{"formula": "ZnNi2SbO6", "sg": "R3", "xc": "r2SCAN+U", "elastic constant (C11) [GPa]": 308, "elastic constant (C12) [GPa]": 148, "elastic constant (C13) [GPa]": 117, "elastic constant (C33) [GPa]": 257, "elastic constant (C44) [GPa]": 54.1, "elastic constant (C14) [GPa]": 13.4}
{"formula": "MgAl", "sg": "P4/mmm, #123", "xc": "r2SCAN", "elastic constant (C11) [GPa]": 108, "elastic constant (C12) [GPa]": 29.4, "elastic constant (C13) [GPa]": 40.5, "elastic constant (C33) [GPa]": 108, "elastic constant (C44) [GPa]": 37.1, "elastic constant (C66) [GPa]": 39.9}